First-principles data

Within r2SCAN+rVV10, C$_{12}$H$_{12}$CdCl$_{2}$N$_{2}$O$_{2}$ [P-1] is found to have an isochoric heat capacity (50 K) of 71 J/(mol K), an isochoric heat capacity (100 K) of 146 J/(mol K), an isochoric heat capacity (200 K) of 226 J/(mol K), an isochoric heat capacity (298 K) of 298 J/(mol K), an isochoric heat capacity (600 K) of 487 J/(mol K) and an isochoric heat capacity (1000 K) of 611 J/(mol K).